Q: What does DFT-PBE give for Si₂GeC (space group #115)?
A: The cell volume is 61.27 Å³ and the number of atoms in the cell is 4.

Task: estimate the DFT-PBEsol result for Ag5Sn (space group C2).
Answer: unit cell volume 211.1 Å³, number of atoms in the cell 12 and volume per atom 17.59 Å³

Q: What does DFT-r2SCAN give for YSc₃Cu₂ (space group #26)?
A: The volume of the conventional unit cell is 257.0 Å³, the number of formula units Z is 2 and the volume per atom is 21.42 Å³.

Task: estimate the r²SCAN+D3(BJ)-ATM result for Td-tungsten diselenide.
Answer: unit cell volume 257.8 Å³, number of atoms in the cell 12 and volume per atom 21.49 Å³

Q: What does DFT-r2SCAN give for Mg₇Mn (space group #187)?
A: The unit cell volume is 171.5 Å³ and the number of atoms in the cell is 8.

Task: estimate the vdW-DF3-opt1 result for VIr₂Ni₂ (space group #12).
Answer: unit-cell volume (Z = 2) 124.5 Å³ and volume per atom 12.45 Å³

Q: What does r²SCAN+rVV10 give for ScMgRuB₆ (space group #55)?
A: The unit-cell volume is 334.8 Å³ and the number of atoms in the cell is 36.

Q: What does DFT-PBE give for MnVP2 (space group P-3m1)?
A: The cell volume V (Z = 1) is 52.55 Å³.